DFT results

We ran r2SCAN+U on TiY3O6 (space group R-3, rhombohedral) (remark: the magnetic order is undecided) and found that its magnetic moment per atom is 0.10 μB/atom.
When Pt3Au (space group Pm-3m) is calculated with hybrid DFT (HSE06), the calculated band gap is 0.00 eV.
When PrCrB4 (space group Pbam) is calculated with DFT (r2SCAN), the stiffness coefficient c11 is 454 GPa, the stiffness coefficient c12 is 44.3 GPa, the stiffness coefficient c13 is 84.8 GPa, the stiffness coefficient c22 is 450 GPa, the stiffness coefficient c23 is 90.5 GPa and the stiffness coefficient c33 is 349 GPa.
We ran AM05 on Rb2CoF6 (space group Fm-3m) (-3.6% uniaxial strain along [001], other dimensions held) and found that its average DOS within approximately ±0.2 eV of the Fermi level is 0.893 states/eV per atom, its spin polarization near E_F is -100 % and its maximum local spin moment is 0.816 Bohr magnetons.
When AlCo7 (space group Fm-3m, cubic) (under uniaxial strain of +0.75% in the [001] direction) is calculated with DFT (LDA), the calculated band gap is 0.00 eV.
We ran r2SCAN+U on CrBa3O5 (space group I4/mcm, tetragonal) and found that its dE_g/dP is -6.4 meV/GPa, its calculated volume deformation potential of the band gap a_V is 0.50 eV, its calculated a_V (lowest direct gap) is 0.45 eV, its slope of ln(magnetic moment) vs. ln(volume) is 0.07 and its modulus of hydrostatic compression is 77.3 GPa.
We ran DFT (r2SCAN) on In2Zr7N8 (space group P-6m2) and found that its volume is 13.8 A^3/atom.
We ran DFT (r2SCAN) on CaAl2Si2O8 (space group P-3c1) and found that its in-plane (ab) hole effective mass is 5.1 m_0 and its effective mass of holes in the c direction is 1.6 m_0.
When NpScLi2S4 (space group P2/m, monoclinic) is calculated with DFT (r2SCAN), the Fermi-level DOS including spin-orbit effects is 0.03 per eV per atom.
We ran DFT (r2SCAN) on PdRuSr2N (space group P4/mmm, tetragonal) and found that its bare Drude plasma energy is 4.61 eV, its lowest bare plasma energy over all polarisations is 3.48 eV, its first (lowest) plasmon energy is 8.76 eV, its LSPR quality factor −ε′/ε″ (λ = 633 nm) is 0.50, its absorptance averaged over the solar spectrum in the opaque limit is 40 % and its visible light transmission (VLT) through a 10 nm film is 45 %.
We ran HSE06+BSE on aluminum vanadate (space group F-43m, cubic) and found that its exciton binding energy (lowest direct state) is 2.844 eV and its energy of the lowest optically active exciton is 2.807 eV.
When Fe3Rh5 (space group Cmmm) is calculated with DFT (r2SCAN), the volume magnetization μ_0M is 1.43 T and the spin polarisation at the Fermi level is 21 %.
When the (110) surface of Y4PTe3 (space group Cmmm) (ending in half a plane of Te over Y) is calculated with r2SCAN+rVV10, the surface energy per unit area is 1.06 J/m2.
We ran r2SCAN shifted to the HSE06 gap on CuLiKF6 (space group C2/m, monoclinic) and found that its calculated absorption onset energy minus bandgap is 0.00 eV, its E_onset (direct absorption, α = 10/μm) is 1.10 eV, its direct absorption coefficient at 589 nm is 40 per μm and its ideal solar cell efficiency for a 0.5 μm thick absorber with direct absorption only is 31.9 %.
We ran r2SCAN+U on MnSbF4 (space group I41/amd) (remark: elastically unstable) and found that its stiffness coefficient c11 is 176 GPa, its stiffness coefficient c12 is 86.1 GPa, its stiffness coefficient c13 is 36.4 GPa, its stiffness coefficient c33 is 72.0 GPa, its stiffness coefficient c44 is -14.7 GPa and its stiffness coefficient c66 is 8.3 GPa.
We ran GFN1-xTB (tight binding) on V_S^0 (site 7 of 10) in Mo4TaS10 (space group Cm, monoclinic) (30-site supercell) and found that its average DOS within approximately ±0.4 eV of the Fermi level is 0.369 states/eV per atom.